First-principles data

MACE-MPA-0 (machine-learned potential) gives PtHg7 [Fm-3m] a unit cell volume of 736.3 Å³ and a number of atoms in the cell of 32.
PET-OMAD-S (machine-learned potential) gives B5NP2As2 [R3m] a unit cell volume (hexagonal axes) of 338.3 Å³, a number of formula units Z of 3 and a volume per atom of 11.28 Å³.
DFT (PBE) predicts that Mg14ZrSn [Amm2] has a volume of the unit cell (Z = 2) of 725.0 Å³.
DFT (r2SCAN) predicts that Ca2Pd4InAs3 [P-4m2] has a cell volume V of 195.7 Å³ and a number of formula units Z of 1.
SOGGA gives La6CuAuGa4 [I4/mmm] a unit cell volume of 596.1 Å³, a number of atoms in the cell of 24 and a volume per atom of 24.84 Å³.
hybrid DFT (HSE06) gives ZrMn6GaGe5 [P-6m2] (remark: doubtful) a unit cell volume (Z = 1) of 216.4 Å³.
r2SCAN+U predicts that Cu2UO2(AsO4)2 [C2/m] has a cell volume V (30 atoms) of 422.4 Å³.
DFT (LDA) gives PdCo [R-3m] a volume of the unit cell (hexagonal axes) of 74.37 Å³ and a number of formula units Z of 3.
DFT (PBE) predicts that GeSi2N4 [Pm] has a conventional cell volume (14 atoms) of 158.0 Å³.
DFT (PBE) gives CdGeSeTe [R3m] a unit cell volume (hexagonal axes, Z = 3) of 310.4 Å³.
DFT (r2SCAN) predicts that RhSbS [Pca21] has a volume of the unit cell (Z = 4) of 223.8 Å³.
PET-OMAD-S (machine-learned potential) predicts that SnO2 [P3121] has a volume of the conventional unit cell of 148.3 Å³ and a number of formula units Z of 3.
DFT (PBE) predicts that GaAlSb2 [P3m1] has a cell volume (4 atoms) of 121.1 Å³.
MEAM (force field) predicts that NiTi [Pnma] has a unit cell volume (Z = 4) of 105.6 Å³.
DFT (r2SCAN) gives Li2Mg3W5N10 [Cmcm] a volume of the conventional unit cell of 770.4 Å³, a number of atoms in the cell of 80 and a volume per atom of 9.630 Å³.
DFT (PBEsol) predicts that ZrWSi [Pnma] has a unit cell volume of 198.4 Å³ and a number of atoms in the cell of 12.
DFT (r2SCAN) gives Sr9Cu2Zn4O14 [C2/m] a cell volume of 892.6 Å³ and a number of formula units Z of 2.
DFT (LDA) predicts that Cd3S2Se [P3m1] has a cell volume V of 148.8 Å³ and a number of atoms in the cell of 6.
r2SCAN+rVV10 gives HfSnGe2O8 [Pmmm] a cell volume V of 128.9 Å³ and a number of formula units Z of 1.
PBE+D3(BJ) gives InGaSe2 [P-6m2] a volume of the conventional unit cell of 213.8 Å³ and a number of formula units Z of 2.
SCAN gives cubic SbK3 [Fm-3m] a unit cell volume of 592.5 Å³ and a number of formula units Z of 4.
SevenNet-0 (machine-learned potential) predicts that rock salt NbC [Fm-3m] has a volume of the unit cell (8 atoms) of 91.41 Å³.
DFT (r2SCAN) gives NbMoAs4 [Cm] a volume of the conventional unit cell (Z = 2) of 211.3 Å³ and a volume per atom of 17.61 Å³.
DFT (r2SCAN) gives Rh2ZnIn [P4/mmm] a unit cell volume (Z = 1) of 59.36 Å³ and a volume per atom of 14.84 Å³.
rev-vdW-DF2 gives Ba4Se3Te [Pmmm] a conventional cell volume of 309.9 Å³ and a number of atoms in the cell of 8.
r2SCAN+SOC predicts that YGa2 [P6/mmm] has a volume of the conventional unit cell (3 atoms) of 62.46 Å³.
AM05 gives MgRh2In [Fm-3m] a volume of the unit cell (16 atoms) of 250.0 Å³ and a volume per atom of 15.63 Å³.
DFT (PBEsol) gives Pt6Cu5Al [Cmmm] a volume of the conventional unit cell (Z = 2) of 320.6 Å³.
Stillinger-Weber (force field) predicts that zinc-blende CdSe [F-43m] has a unit cell volume (Z = 4) of 221.5 Å³.
DFT (PBEsol) gives CuGaS2 [Fdd2] a unit cell volume (32 atoms) of 585.0 Å³ and a volume per atom of 18.28 Å³.
r2SCAN+U gives NiIn3V4O16 [P-1] a conventional cell volume (Z = 1) of 310.6 Å³ and a volume per atom of 12.94 Å³.
DFT (r2SCAN) gives TlLa4AlTiTa4O20 [P-1] a volume of the unit cell of 464.1 Å³ and a number of formula units Z of 1.